First-principles data

Mn$_{3}$Sb$_{2}$ in No. 166 by r2SCAN → Mn-site V$_{zz}$ -4.12 ×10²¹ V/m², EFG asymmetry (Mn) 0.10, magnitude of C$_{Q}$(Mn) 32.9 MHz, frequency of the uppermost Mn NQR line 9.85 MHz
Co$_{3}$AlSi$_{5}$ in No. 15 by r2SCAN → Al-site V$_{zz}$ -0.10 ×10²¹ V/m², EFG asymmetry (Al) 0.32, magnitude of C$_{Q}$(Al) 0.355 MHz, frequency of the uppermost Al NQR line 0.104 MHz
YCu$_{4}$Ga$_{8}$ in No. 139 by r2SCAN → Y-site V$_{zz}$ 1.28 ×10²¹ V/m², EFG asymmetry (Y) 0.00, Cu-site V$_{zz}$ -1.82 ×10²¹ V/m², EFG asymmetry (Cu) 0.45, magnitude of C$_{Q}$(Cu) 9.68 MHz, frequency of the uppermost Cu NQR line 5.00 MHz
Ca3Ni6SiB2 in R-3m by r2SCAN → B-site V$_{zz}$ -0.27 ×10²¹ V/m², EFG asymmetry (B) 0.00, magnitude of C$_{Q}$(B) 0.268 MHz, frequency of the uppermost B NQR line 0.134 MHz
YScW$_{2}$N$_{6}$ in No. 15 by r2SCAN → Y-site V$_{zz}$ -6.50 ×10²¹ V/m², EFG asymmetry (Y) 0.80, Sc-site V$_{zz}$ 2.30 ×10²¹ V/m², EFG asymmetry (Sc) 0.17, magnitude of C$_{Q}$(Sc) 12.2 MHz, frequency of the uppermost Sc NQR line 2.61 MHz
MgFe$_{3}$Ru$_{3}$P$_{4}$ in No. 187 by r2SCAN → Mg-site V$_{zz}$ 0.51 ×10²¹ V/m², EFG asymmetry (Mg) 0.05, magnitude of C$_{Q}$(Mg) 2.45 MHz, frequency of the uppermost Mg NQR line 0.735 MHz, Fe-site V$_{zz}$ 4.55 ×10²¹ V/m², EFG asymmetry (Fe) 0.76
Ba$_{2}$SmInS$_{5}$ in No. 36 by r2SCAN+rVV10 → In-site V$_{zz}$ 11.7 ×10²¹ V/m², EFG asymmetry (In) 0.74, magnitude of C$_{Q}$(In) 218 MHz, frequency of the uppermost In NQR line 34.7 MHz
C6H10Br2Cl2CuN8 in P21/c by r2SCAN+rVV10 → Cu-site V$_{zz}$ -8.04 ×10²¹ V/m², EFG asymmetry (Cu) 0.20, magnitude of C$_{Q}$(Cu) 42.7 MHz, frequency of the uppermost Cu NQR line 21.5 MHz, Br-site V$_{zz}$ 26.7 ×10²¹ V/m², EFG asymmetry (Br) 0.02
TiPd2In2 in Pmmn by r2SCAN → Ti-site V$_{zz}$ -3.78 ×10²¹ V/m², EFG asymmetry (Ti) 0.68, magnitude of C$_{Q}$(Ti) 22.6 MHz, frequency of the uppermost Ti NQR line 4.60 MHz
C$_{20}$H$_{16}$N$_{2}$O$_{8}$ in No. 2 by r2SCAN+rVV10 → N-site V$_{zz}$ -8.11 ×10²¹ V/m², EFG asymmetry (N) 0.28, magnitude of C$_{Q}$(N) 4.01 MHz, frequency of the uppermost N NQR line 3.29 MHz
CaScCu$_{2}$Ga$_{2}$ in No. 164 by r2SCAN → Ga-site V$_{zz}$ 11.5 ×10²¹ V/m², EFG asymmetry (Ga) 0.00, magnitude of C$_{Q}$(Ga) 47.4 MHz, frequency of the uppermost Ga NQR line 23.7 MHz
Sr3Fe2ZrO9 in P-3m1 by r2SCAN+U → Fe-site V$_{zz}$ 0.34 ×10²¹ V/m², EFG asymmetry (Fe) 0.00, Zr-site V$_{zz}$ -1.71 ×10²¹ V/m², EFG asymmetry (Zr) 0.00, magnitude of C$_{Q}$(Zr) 7.29 MHz, frequency of the uppermost Zr NQR line 2.19 MHz
La2Y2CSb2 in I4/mmm by r2SCAN+rVV10 → La-site V$_{zz}$ -13.3 ×10²¹ V/m², EFG asymmetry (La) 0.00, magnitude of C$_{Q}$(La) 66.1 MHz, frequency of the uppermost La NQR line 14.2 MHz, Y-site V$_{zz}$ -24.8 ×10²¹ V/m², EFG asymmetry (Y) 0.07
MgCr$_{2}$Ge$_{4}$O$_{12}$ in No. 5 by r2SCAN+U → Mg-site V$_{zz}$ 1.60 ×10²¹ V/m², EFG asymmetry (Mg) 0.36, magnitude of C$_{Q}$(Mg) 7.70 MHz, frequency of the uppermost Mg NQR line 2.25 MHz
Ba4Zn4Al in P42/n by r2SCAN → Ba-site V$_{zz}$ -9.34 ×10²¹ V/m², EFG asymmetry (Ba) 0.42, magnitude of C$_{Q}$(Ba) 53.3 MHz, frequency of the uppermost Ba NQR line 27.4 MHz, Zn-site V$_{zz}$ -5.23 ×10²¹ V/m², EFG asymmetry (Zn) 0.04
Cs$_{2}$NpTa$_{3}$O$_{12}$ in No. 166 by r2SCAN → Cs-site V$_{zz}$ 0.137 ×10²¹ V/m², EFG asymmetry (Cs) 0.00, magnitude of C$_{Q}$(Cs) 0.011 MHz, frequency of the uppermost Cs NQR line 0.002 MHz, Np-site V$_{zz}$ 2.56 ×10²¹ V/m², EFG asymmetry (Np) 0.00
TiV$_{14}$Mo in No. 65 by r2SCAN → Ti-site V$_{zz}$ -1.19 ×10²¹ V/m², EFG asymmetry (Ti) 0.58, magnitude of C$_{Q}$(Ti) 7.09 MHz, frequency of the uppermost Ti NQR line 1.47 MHz, Mo-site V$_{zz}$ -2.27 ×10²¹ V/m², EFG asymmetry (Mo) 0.42
La$_{4}$YBi$_{5}$ in No. 87 by r2SCAN+rVV10 → La-site V$_{zz}$ 1.20 ×10²¹ V/m², EFG asymmetry (La) 0.03, magnitude of C$_{Q}$(La) 5.96 MHz, frequency of the uppermost La NQR line 1.28 MHz, Y-site V$_{zz}$ 1.96 ×10²¹ V/m², EFG asymmetry (Y) 0.00
La6O8Se in R-3 by r2SCAN → La-site V$_{zz}$ 13.0 ×10²¹ V/m², EFG asymmetry (La) 0.46, magnitude of C$_{Q}$(La) 64.8 MHz, frequency of the uppermost La NQR line 13.6 MHz, Se-site V$_{zz}$ -3.85 ×10²¹ V/m², EFG asymmetry (Se) 0.00
SrPd$_{5}$Si$_{2}$ in No. 71 by r2SCAN → Sr-site V$_{zz}$ -0.93 ×10²¹ V/m², EFG asymmetry (Sr) 0.35, magnitude of C$_{Q}$(Sr) 6.87 MHz, frequency of the uppermost Sr NQR line 1.13 MHz, Si-site V$_{zz}$ 2.99 ×10²¹ V/m², EFG asymmetry (Si) 0.35
Cs$_{3}$KTl$_{2}$H$_{6}$ in No. 164 by r2SCAN+rVV10 → K-site V$_{zz}$ -0.34 ×10²¹ V/m², EFG asymmetry (K) 0.00, magnitude of C$_{Q}$(K) 0.501 MHz, frequency of the uppermost K NQR line 0.250 MHz, Tl-site V$_{zz}$ -29.4 ×10²¹ V/m², EFG asymmetry (Tl) 0.00
SrAlB$_{3}$O$_{7}$ in No. 67 by r2SCAN → Sr-site V$_{zz}$ 9.65 ×10²¹ V/m², EFG asymmetry (Sr) 0.55, magnitude of C$_{Q}$(Sr) 71.2 MHz, frequency of the uppermost Sr NQR line 11.6 MHz, Al-site V$_{zz}$ -4.17 ×10²¹ V/m², EFG asymmetry (Al) 0.44
MnPt$_{7}$Sb$_{2}$ in No. 139 by r2SCAN → Mn-site V$_{zz}$ -0.42 ×10²¹ V/m², EFG asymmetry (Mn) 0.00, magnitude of C$_{Q}$(Mn) 3.37 MHz, frequency of the uppermost Mn NQR line 1.01 MHz, Sb-site V$_{zz}$ -4.22 ×10²¹ V/m², EFG asymmetry (Sb) 0.00
monoclinic TlSO2Cl in P2_1 by r2SCAN+rVV10 → Tl-site V$_{zz}$ 5.68 ×10²¹ V/m², EFG asymmetry (Tl) 0.69, S-site V$_{zz}$ -17.4 ×10²¹ V/m², EFG asymmetry (S) 0.61, magnitude of C$_{Q}$(S) 29.3 MHz, frequency of the uppermost S NQR line 15.5 MHz
YbPdGe$_{2}$ in No. 71 by r2SCAN → Pd-site V$_{zz}$ -5.50 ×10²¹ V/m², EFG asymmetry (Pd) 0.87, magnitude of C$_{Q}$(Pd) 87.7 MHz, frequency of the uppermost Pd NQR line 23.7 MHz
Ba$_{3}$O$_{2}$F in No. 71 by r2SCAN → O-site V$_{zz}$ 0.32 ×10²¹ V/m², EFG asymmetry (O) 0.85, magnitude of C$_{Q}$(O) 0.199 MHz, frequency of the uppermost O NQR line 0.054 MHz, F-site V$_{zz}$ 0.23 ×10²¹ V/m², EFG asymmetry (F) 0.81
C$_{18}$H$_{26}$N$_{4}$O$_{10}$S$_{2}$ in No. 2 by r2SCAN+rVV10 → S-site V$_{zz}$ 4.30 ×10²¹ V/m², EFG asymmetry (S) 0.18, magnitude of C$_{Q}$(S) 7.21 MHz, frequency of the uppermost S NQR line 3.63 MHz
ScCoSi$_{2}$ in No. 63 by r2SCAN → Sc-site V$_{zz}$ -2.42 ×10²¹ V/m², EFG asymmetry (Sc) 0.61, magnitude of C$_{Q}$(Sc) 12.9 MHz, frequency of the uppermost Sc NQR line 2.66 MHz, Co-site V$_{zz}$ 4.50 ×10²¹ V/m², EFG asymmetry (Co) 0.80
YZrZn10 in Pmmm by r2SCAN → Y-site V$_{zz}$ 2.27 ×10²¹ V/m², EFG asymmetry (Y) 0.64, Zr-site V$_{zz}$ 3.34 ×10²¹ V/m², EFG asymmetry (Zr) 0.30, magnitude of C$_{Q}$(Zr) 14.2 MHz, frequency of the uppermost Zr NQR line 4.19 MHz
TaMoB$_{2}$ in No. 38 by r2SCAN → Ta-site V$_{zz}$ 2.78 ×10²¹ V/m², EFG asymmetry (Ta) 0.39, magnitude of C$_{Q}$(Ta) 213 MHz, frequency of the uppermost Ta NQR line 45.0 MHz, Mo-site V$_{zz}$ -3.07 ×10²¹ V/m², EFG asymmetry (Mo) 0.91
Ba$_{3}$AcSb$_{3}$ in No. 9 by r2SCAN+rVV10 → Ac-site V$_{zz}$ -10.5 ×10²¹ V/m², EFG asymmetry (Ac) 0.03
MnGaSn in No. 139 by r2SCAN → Mn-site V$_{zz}$ 1.01 ×10²¹ V/m², EFG asymmetry (Mn) 0.60, magnitude of C$_{Q}$(Mn) 8.06 MHz, frequency of the uppermost Mn NQR line 2.28 MHz, Ga-site V$_{zz}$ -2.44 ×10²¹ V/m², EFG asymmetry (Ga) 0.00